With HSE, we obtain for C11H15BO3 (P-1) a calculated band gap of 4.27 eV. With r²SCAN, we obtain for orthorhombic Cu₃Cd₂O₅ (copper cadmium oxide) (Cmmm, orthorhombic) a calculated band gap of 0.71 eV.